Computed values

Compound	Space group	System	Functional	Result
Li3N-type Na<sub>3</sub>N	-	-	DFT (r2SCAN)	wavelength (dip in reflectance) 530 nm; reflectance (dip in reflectance) 22 %
K<sub>2</sub>Zn<sub>4</sub>Mn<sub>2</sub>Si<sub>4</sub>O<sub>15</sub>	Imm2, No. 44	at 300 K	r2SCAN+U	lattice thermal conductivity within one 100 nm grain (a) 1.1 W/(m K); lattice thermal conductivity within one 100 nm grain (b) 0.91 W/(m K); lattice thermal conductivity within one 100 nm grain (c) 1.3 W/(m K)
strontium molybdenum nitride Sr<sub>3</sub>Mo<sub>2</sub>N<sub>6</sub>	Imm2, No. 44	electrons	HSE06 + SOC	highest power factor over relaxation time (300 K) 7.6 ×10¹⁰ W/(m K² s); highest power factor over relaxation time (600 K) 19 ×10¹⁰ W/(m K² s); highest power factor over relaxation time (900 K) 30 ×10¹⁰ W/(m K² s)
niobium vanadium antimonide NbV<sub>2</sub>Sb	Ama2, No. 40	-	DFT (r2SCAN)	electrons per atom (filled shells, Nb 4d) 4.6; band centre from the Fermi level (filled shells, Nb 4d) -2.10 eV; electrons per atom (filled shells, V 3d) 4.0; band centre from the Fermi level (filled shells, V 3d) -1.41 eV; electrons per atom (filled shells, Sb 5s) 1.4; band centre from the Fermi level (filled shells, Sb 5s) -10.79 eV
nickel iron oxide NiFeO<sub>3</sub>	R3, No. 146	-	r2SCAN+U	mean on site force constant (Ni) 198 N/m; mean on site force constant (Fe) 339 N/m; mean on site force constant (O) 196 N/m
Na2TlCl3	P-3m1	-	optB86b-vdW	formation energy -1.7 eV per atom
CaSbS<sub>2</sub>I	C2/m, No. 12	-	r2SCAN+rVV10	quadrupole coupling size (I) 209 MHz; highest NQR line (I) 61.9 MHz
gold tin arsenide AuSnAs	P1, No. 1	neutral antisite tin on the arsenic sublattice, 36-atom cell	hybrid DFT (HSE06)	calculated gap between filled and empty levels 0.000 eV